Calculated properties

Task: estimate the r2SCAN result for the platinum nickel silicide PtNiSi2 in Pm, No. 6.
Answer: minimum first-shell coordination distance d_min of Ni 2.257 Å and longest center-to-vertex distance in the Ni coordination polyhedron 2.826 Å